First-principles data

Calculations on Zr<sub>2</sub>CTe in R3m with r²SCAN yield a ⟨ε<sub>2</sub>^inter⟩ (800–2500 nm) of 26. Calculations on Ti3NbIn2C2 in P3m1 with r²SCAN yield a ⟨ε<sub>2</sub>^inter⟩ (800–2500 nm) of 32. With r²SCAN, we obtain for PdAu<sub>6</sub>Al<sub>2</sub> in C2/m a ⟨ε<sub>2</sub>^inter⟩ (800–2500 nm) of 40. Calculations on Zr<sub>2</sub>Co<sub>3</sub>Sn in P6<sub>3</sub>/mmc with r²SCAN yield a ⟨ε<sub>2</sub>^inter⟩ (800–2500 nm) of 50. Calculations on Hf<sub>2</sub>RhIrGe<sub>2</sub> in Pmc2<sub>1</sub> with r²SCAN yield a ⟨ε<sub>2</sub>^inter⟩ (800–2500 nm) of 20. With r²SCAN, we obtain for Y<sub>2</sub>Pt<sub>3</sub>AgSn<sub>4</sub> in P-4m2 a ⟨ε<sub>2</sub>^inter⟩ (800–2500 nm) of 22. Calculations on YPt4Al in Cmmm with r²SCAN yield a ⟨ε<sub>2</sub>^inter⟩ (800–2500 nm) of 46. Calculations on Zr<sub>2</sub>OsSi<sub>2</sub> in P4/mbm with r²SCAN yield a ⟨ε<sub>2</sub>^inter⟩ (800–2500 nm) of 24.